{"compound": "VSbO₄", "space_group": "Cmmm", "method": "DFT (r2SCAN)", "density ρ [g/cc]": 5.95, "E_coh per atom [eV per atom]": 5.15, "experimental value": "VSbO4 (P42/mnm): density 5980 kg/m³"}
{"compound": "LiFrS", "space_group": "P2₁3", "method": "hybrid DFT (HSE06)", "calculated direct band gap [eV]": 3.45}
{"compound": "HfTeCl₂", "space_group": "Immm", "method": "DFT (PBE)", "ΔH_f [eV per atom]": -1.24}
{"compound": "NiSnO₄H₂", "space_group": "P2₁", "method": "r2SCAN+rVV10", "density ρ [g/cc]": 5.82, "energy above the lowest-energy combination of other phases [meV per atom]": 10, "E_coh per atom [eV per atom]": 4.49}
{"compound": "PbCu₂GeS₄", "space_group": "I4̄", "system": "-1.2% biaxial strain in the (001) plane", "method": "DFT (r2SCAN)", "hole conductivity effective mass (directional harmonic mean) [m_e]": 0.835, "strain energy [meV per atom]": 1.126, "mean in-plane stress (negative in compression) [GPa]": -0.710}
{"compound": "Mn₃Ni₂Li₃O₈", "space_group": "C2/m", "method": "r2SCAN+rVV10", "calculated E_gap [eV]": 0.28}
{"compound": "Ir₂Os₂TaZr", "space_group": "P4/mmm", "method": "DFT (r2SCAN)", "density ρ [g/cc]": 18.24, "energy above the lowest-energy combination of other phases [meV per atom]": 218, "E_coh per atom [eV per atom]": 7.73, "D(E_F) [per eV per atom]": 0.77}
{"compound": "Cu₃SrO₄", "space_group": "Cmmm", "method": "r2SCAN+rVV10", "max. atomic moment [μB]": 0.57, "J_s [T]": 0.00}